DFT results

According to r2SCAN, YB12 (Fm-3m) has a magnetic moment of 0.00 μB/atom.